orthorhombic ordered Fe₇Ga₀.₅Al₀.₅ [Cmmm, no. 65]; r2SCAN meta-GGA; quadrupole coupling size (Al) 4.31 MHz; highest NQR line (Al) 1.26 MHz
monoclinic Ag₄ZnIn [C2/m, no. 12]; r2SCAN meta-GGA; field gradient Vzz (Zn) 2.93 ×10²¹ V/m²; field gradient's asymmetry (Zn) 0.06; quadrupole coupling size (Zn) 8.63 MHz; highest NQR line (Zn) 2.59 MHz; field gradient Vzz (In) 5.07 ×10²¹ V/m²; field gradient's asymmetry (In) 0.21
orthorhombic ScHfGa₄ [Immm, no. 71]; r2SCAN meta-GGA; bulk modulus 107 GPa
CsCl-type AgF, holes; HSE06 + SOC; highest power factor over relaxation time (300 K) 26 ×10¹⁰ W/(m K² s); highest power factor over relaxation time (600 K) 60 ×10¹⁰ W/(m K² s); highest power factor over relaxation time (900 K) 84 ×10¹⁰ W/(m K² s)
ScZr3Ni8 [R3m]; r2SCAN meta-GGA; permittivity at 633 nm (ε1) -15; permittivity at 633 nm (ε2) 27
monoclinic CuSe₂Cl [P2₁/c, no. 14], electrons; r²SCAN + SOC (remark: The undoped crystal's own electrons and holes change the coefficient by 10 μV/K or more up to 10¹⁸ per cm³ at 600 K and up to 10¹⁹ at 900 K, and the second set's often at heavier doping and lower temperature too. Those values hang on the gap, and on giving electrons and holes the same relaxation time. r2SCAN usually makes a gap too narrow); Seebeck coefficient at 900 K (doping 1e+18 per cm³) -232 μV/K; Seebeck coefficient at 900 K (doping 1e+19 per cm³) -364 μV/K; Seebeck coefficient at 900 K (doping 1e+20 per cm³) -269 μV/K; Seebeck coefficient at 900 K (doping 1e+21 per cm³) -116 μV/K
tetragonal Al₂Te₅ [I4/m, no. 87]; r²SCAN and r²SCAN+rVV10; static permittivity 19.4
rhombohedral NaSr₂CsCl₆ [R3, no. 146]; HSE06+BSE; binding energy of the lowest direct exciton 0.881 eV; refractive index at 589 nm with excitons 1.725
monoclinic K₂BiInS₄ [P2/c, no. 13]; r²SCAN+rVV10; net moment 0.00 μB/atom
orthorhombic ZrSe₅ [Cmcm, no. 63]; r²SCAN+D3(BJ); density 5.128 g/cm³; mean distance to the nearest neighbour 2.543 Å; lattice constant a 3.704 Å; lattice constant b 13.78 Å; lattice constant c 12.34 Å; mean distance from the Se site to its first shell of neighbours 2.706 Å
hexagonal Li3P [P63/mmc], P vacancy; r²SCAN with HSE06 band edges (remark: further charges may be stable); transition level above valence band (+2/+1) 0.47 eV; transition level below conduction band (+2/+1) 0.83 eV; transition level above valence band (+1/0) 1.27 eV; transition level below conduction band (+1/0) 0.04 eV
monoclinic HoCrBr₆ [C2, no. 5]; r²SCAN+U+rVV10; nearest neighbours (Cr–Br) 2.52 Å; nearest neighbours (Ho–Br) 2.76 Å
triclinic Mg₄ZrN₄ [P-1, no. 2], Al_Zr, Δμ at the growth limit of lowest defect ΔH_f; r²SCAN with HSE06 band edges; formation energy with Fermi level in mid gap 0.66 eV
tetragonal CaMn₃O₄ [I-42m, no. 121]; r2SCAN meta-GGA; net moment 0.00 μB/atom
monoclinic MnCO₃ [P2/c, no. 13]; HSE06 hybrid DFT; electronic permittivity 2.99; refractive index 1.73; birefringence 0.215; reflectance below the gap 0.071; electronic polarisability 5.10 Å³ per formula unit; vs observed: MnCO3 (calcite type, R-3c): refractive index = 1.738 (geometric mean of ordinary (twice) and extraordinary indices); MnCO3 (rhodochrosite, R-3c): size of the birefringence = 0.218 (at 589 nm)
Ti4Mn3Pt [Pmmm], (001) surface; r2SCAN meta-GGA; surface energy 1.84 J/m2